DFT results

With rev-vdW-DF2, we obtain for a sheet of Sn3PtSe8 (space group C2/m) (2 layers) a cleavage energy E_cl of 0.32 J m-2.